## PbPaCl6 (lead protactinium chloride) in C2/m
r2SCAN+rVV10 results
conduction-band effective mass along the [10−1] axis: 0.71 mₑ
conduction-band effective mass along the [101] axis: 5.5 mₑ
electron effective mass along b: 31 mₑ

## Sc5GaN6 in Pmmm
SevenNet-0 (machine-learned potential) results
modulus of rigidity (Hill average): 111.2 GPa
Young's modulus (Voigt–Reuss–Hill average): 281.5 GPa
Poisson's ratio (Hill): 0.266
polycrystalline longitudinal sound velocity: 8.622 km s⁻¹
S-wave velocity of the polycrystalline material: 4.870 km s⁻¹
Debye temperature derived from elastic moduli: 721.4 K

## Ni6PtSb (nickel platinum antimonide) in P-6m2
r2SCAN+SOC results
MAE density: -3.96 MJ/m³
magneto-crystalline anisotropy energy E_MCA: -0.34 meV per magnetic atom
μ₀M_spin: 0.39 T

## MoMn2AlB4 (molybdenum manganese aluminum boride) in Pmmm
PBEsol results
density of states within about 0.2 eV of the Fermi energy: 0.485 states/eV per atom
electron spin polarization in an energy window around E_F: 22.04 %
modulus of rigidity (Hill average): 158.6 GPa
Young's modulus (Voigt–Reuss–Hill average): 387.9 GPa
maximum spin magnetic moment on a single atom: 1.099 μ_B
Poisson's ratio (Hill): 0.223

## SbAsTe3 in P21/m
r2SCAN results
density ρ: 5.862 g/cc
⟨d_NN⟩: 2.850 Å
a: 7.219 Å
cell length b: 4.153 Å
unit-cell parameter c: 11.14 Å
conventional unit cell angle β: 100.5 °

## In3BN2P2 in P-4m2, -1.5% biaxial strain in the (001) plane
PBEsol results
minimum optical phonon frequency ω_min at the Γ point (imaginary modes negative): 64.59 cm⁻¹

## BaCuO2 (barium copper oxide) in Cmcm, at 600 K
r2SCAN results
κ_L along a: 1.4 W/(m K)
lattice thermal conductivity along the b axis: 1.4 W/(m K)
κ_ph ∥ c: 2.8 W/(m K)

## intermetallic Sc3Zn in Immm
r2SCAN results
C44: 28.4 GPa
C55: 62.0 GPa
C66: 54.7 GPa

## LiLaSnTe3 (lithium lanthanum tin telluride) in P21/m
r2SCAN+rVV10 results
E_hull: 64 meV/atom
cohesive energy per atom: 3.92 eV/atom
density ρ: 5.66 g/cc
energy of formation including the spin-orbit interaction: -1.102 eV/atom

## TbFe4Al9Si6 in P42/nmc
r2SCAN results
reflectance at a wavelength of 450 nm: 53 %
reflectance at a wavelength of 550 nm: 55 %
reflectance at a wavelength of 633 nm: 55 %
reflectance at a wavelength of 650 nm: 54 %

## K2TeF6 in P42/mnm
r2SCAN shifted to the HSE06 gap results
ordinary-ray index of refraction at a wavelength of 589 nm: 1.53
index of refraction along c at a wavelength of 589 nm: 1.54

## ZrSeSI2 in P-1
r2SCAN+rVV10 results
EFG V_zz (Zr): -1.37 ×10²¹ V/m²
(V_xx − V_yy)/V_zz at the Zr site: 0.10
Zr quadrupolar coupling magnitude: 5.82 MHz
highest ν_NQR(Zr): 1.74 MHz
EFG V_zz (Se): 49.9 ×10²¹ V/m²
(V_xx − V_yy)/V_zz at the Se site: 0.02

## BiScO3 in R3c
r2SCAN+SOC results
valence-band spin splitting Δ_v: 8 meV
CB spin splitting: 240 meV
conduction-band spin-splitting coefficient α: 0.99 eV Å

## Tl2AgCo3F12 (thallium silver cobalt fluoride) in R-3m
r2SCAN+U results
μ_0M_s: 0.18 T

## C14H18CoN12O8 in P-1
r2SCAN+rVV10 results
atomic volume: 9.8 Å³ per atom

## monolayer MoTeSe stacked on monolayer tungsten disulfide
HSE06 with r2SCAN's spin-orbit shift results
theoretical energy gap of the bottom layer: 2.04 eV
theoretical energy gap of the top layer: 1.59 eV

## In2Ga3P3S3 in Pm, neutral phosphorus vacancy defect (next to 4 Ga), 33-atom cell
HSE06 results
theoretical energy gap between occupied and unoccupied states: 0.000 eV

## Hf2ZrIr6Pt3 in C2/m
AM05 results
atomic volume: 15.2 Å³ per atom

## FeSi-type CoSi
r2SCAN+SOC results
remark: The undoped crystal's own electrons and holes change the coefficient by 10 μV/K or more up to 10²¹ per cm³ at 300 K, up to 10²¹ at 600 K and up to 10²¹ at 900 K, and the second set's often at heavier doping and lower temperature too. Those values, of which some even have their sign reversed, hang on the overlap, and on giving electrons and holes the same relaxation time. HSE06 gives these bands no gap
thermoelectric power of the undoped crystal at room temperature: 10 uV/K
thermoelectric power of the undoped crystal at 600 K: -7 uV/K
thermoelectric power of the undoped crystal at 900 K: -33 uV/K

## Au2CdSiSeTe3 in P1
EV93 results
theoretical band gap: 0.85 eV

## BiSbS2Te in Cm
HSE06+D3(BJ) results
hole effective mass (harmonic mean over directions): 0.451 mₑ
frequency of the highest optical mode at Γ in the computed cell: 264.0 cm⁻¹

## β-Al0.25In0.25Ga1.5O3/β-AlGaO3, coherently strained to (001)-oriented β-Ga2O3
a dielectric-dependent hybrid+SOC results
remark: this method failed a lab check: barrier for holes
valence band offset of the first layer with respect to the second layer: 0.142 eV

## La4RuGe3 (lanthanum ruthenium germanide) in Pmm2
r2SCAN results
magnetic moment per atom: 0.00 Bohr magnetons per atom

## ordered Mg0.5Cd1.5Pd in P6/mmm, on the lattice of MgPd2Zn3
PBEsol results
density of states within about 0.2 eV of the Fermi energy: 0.330 states/eV per atom

## Au2CdAt4 in I-42m
r2SCAN+rVV10 shifted to the HSE06 gap results
theoretical absorption onset relative to the band gap: 0.03 eV
lowest photon energy with direct absorption coefficient α_dir ≥ 10 μm⁻¹: 2.37 eV
direct optical absorption coefficient α at λ = 589 nm: 8.2 per μm
ideal solar cell efficiency for a 0.5 μm thick absorber with direct absorption only: 27.3 %

## zinc-blende GeSi in F-43m, La on Ge's site, in the growth that favours it most
r2SCAN with HSE06 band edges results
energy of formation for net charge -1 with the electron chemical potential at the VBM: 4.98 eV
energy of formation for net charge -2 with the electron chemical potential at the VBM: 6.51 eV

## Pt2CdSi (platinum cadmium silicide) in Pmmn
r2SCAN results
theoretical band-gap energy (incl. SOC): 0.00 eV

## (10-10) intermetallic UNiAl surface in P-62m, UNiAl termination above Al
r2SCAN results
work function: 3.19 eV

## Hf2FeNi9 in P4/mmm
r2SCAN+rVV10 results
remark: doubtful: it includes the strain energy of another functional's geometry
E_f: -0.34 eV/atom

## Sr3MgPtO6 (strontium magnesium platinum oxide) in R-3c, platinum vacancy defect, in the growth that favours it most
r2SCAN with HSE06 band edges results
ΔH_f (E_F = E_VBM + E_g/2): 2.21 eV

## intermetallic Ca2Ag3Ga in Cm
r2SCAN results
theoretical band gap: 0.00 eV

## intermetallic Ti3Ni2Zn3 in P-62m
r2SCAN results
EFG V_zz (Ti): 3.28 ×10²¹ V/m²
(V_xx − V_yy)/V_zz at the Ti site: 0.51
Ti quadrupolar coupling magnitude: 19.6 MHz
highest ν_NQR(Ti): 4.09 MHz
EFG V_zz (Ni): 3.79 ×10²¹ V/m²
(V_xx − V_yy)/V_zz at the Ni site: 0.00